First-principles data

MnAl2Sb2(PO4)6 (R-3) | r2SCAN+U | field gradient Vzz (P): -3.21 ×10²¹ V/m² | field gradient's asymmetry (P): 0.64
cuprite Cu2O, Cu-site vacancy adjacent to N on the O site (V(Cu)–N(O)) | HSE06 (remark: shallow levels aren't counted) | highest stable charge: 0 e | lowest stable charge: -1 e